Computed values

KMg4Sb3 (P4/mmm, No. 123) | PBEsol | unit cell volume (Z = 1): 238.2 Å³
PtAuSn8 (C222) | PBE | unit cell volume (20 atoms): 508.8 Å³
Mo4GaC2As (P-6m2) | optB88-vdW | unit cell volume: 108.7 Å³ | number of formula units Z: 1 | volume per atom: 13.58 Å³
SrLa2Zn3 (P4/mmm) | PET-MAD-S 1.6 (machine-learned potential) | unit cell volume (6 atoms): 163.7 Å³
ZrIn (P4/mmm) | r2SCAN | unit cell volume (Z = 1): 43.88 Å³
YZnGa2 (P4/nmm) | PBEsol | unit cell volume: 152.0 Å³ | number of atoms in the cell: 8
CrO6TlW (P312, No. 149) | r2SCAN+U | unit cell volume (9 atoms): 107.5 Å³ | volume per atom: 11.94 Å³
AgGaCl4 (silver tetrachlorogallate) (I-4, No. 82) | MACE-MPA-0 (machine-learned potential) | unit cell volume (Z = 2): 397.7 Å³ | volume per atom: 33.14 Å³
zinc-blende TaN (F-43m) | PBE | unit cell volume: 106.3 Å³ | number of formula units Z: 4
Rb2SnO3 (Cmcm) | r2SCANh | unit cell volume: 456.0 Å³ | number of formula units Z: 4 | volume per atom: 19.00 Å³
InTe (indium monotelluride) (P63/mmc, No. 194) | MACE-MPA-0+D3(BJ) (machine-learned potential) | unit cell volume: 282.4 Å³ | number of formula units Z: 4
Cu4Ni (I4/mmm, No. 139) | LDA | unit cell volume (Z = 2): 106.8 Å³
ordered In0.75Ga0.25As (P-43m, No. 215) | PBE+D3 | unit cell volume (8 atoms): 218.8 Å³ | volume per atom: 27.35 Å³
F4LaLi (P4/mmm, No. 123) | PET-MAD-S 1.6 (machine-learned potential) | unit cell volume: 83.98 Å³ | number of formula units Z: 1
K2La2SnS6 (C2/m) | r2SCAN+rVV10 | unit cell volume (22 atoms): 644.8 Å³
rock-salt silver chloride (Fm-3m, No. 225) | SevenNet-0 (machine-learned potential) | unit cell volume: 177.2 Å³ | number of formula units Z: 4
NbTaVW (F-43m, No. 216) | AM05 | unit cell volume: 254.0 Å³ | number of atoms in the cell: 16 | volume per atom: 15.87 Å³
KMg4P3 (P4/mmm, No. 123) | PET-MAD-S 1.6+D3(BJ) (machine-learned potential) | unit cell volume (Z = 1): 184.0 Å³
Sc3Ag4Sn4 (Immm) | r2SCAN | unit cell volume (Z = 2): 477.6 Å³
WMoCSi (P3m1) | PET-MAD-S 1.6 (machine-learned potential) | unit cell volume: 49.96 Å³ | number of formula units Z: 1
Bi3Ce2Pb3 (Pmmm, No. 47) | r2SCAN+rVV10 | unit cell volume (Z = 1): 238.1 Å³
Al2FeTe6Zn (P2, No. 3) | r2SCAN+rVV10 | unit cell volume: 2300 Å³ | number of formula units Z: 8
AgAlNa (Cmcm, No. 63) | r2SCAN | unit cell volume (12 atoms): 264.7 Å³
HfOZr3 (Pm-3m, No. 221) | r2SCAN | unit cell volume (5 atoms): 93.23 Å³ | volume per atom: 18.65 Å³